First-principles data

With SCAN+rVV10, we obtain for AuH4WNS4 in I-4 a volume of the conventional unit cell of 354.1 Å³ and a number of atoms in the cell of 22.
With vdW-DF, we obtain for In3GaN2As2 in P3m1 a unit cell volume (8 atoms) of 180.1 Å³ and a volume per atom of 22.51 Å³.
Calculations on rutile TiO2 in P42/mnm with LDA yield a volume of the conventional unit cell of 60.66 Å³ and a number of atoms in the cell of 6.
Calculations on TcPd2PtO6 in Cmmm with PET-OMat-S (machine-learned potential) yield a volume of the unit cell of 230.2 Å³ and a number of atoms in the cell of 20.
Calculations on CoNiGe2Si2 in R-3m with LDA yield a volume of the unit cell (hexagonal axes) of 243.3 Å³, a number of formula units Z of 3 and a volume per atom of 13.52 Å³.
With SevenNet-l3i5 (machine-learned potential), we obtain for InAlO3 in R3c a unit cell volume (hexagonal axes) of 316.8 Å³, a number of formula units Z of 6 and a volume per atom of 10.56 Å³.
With rev-vdW-DF2, we obtain for CdSnO2 in P4mm a unit-cell volume (4 atoms) of 69.64 Å³ and a volume per atom of 17.41 Å³.
Calculations on Ba2SrY3Ag3In3 in Imm2 with GGA-PBEsol yield a cell volume of 678.5 Å³, a number of formula units Z of 2 and a volume per atom of 28.27 Å³.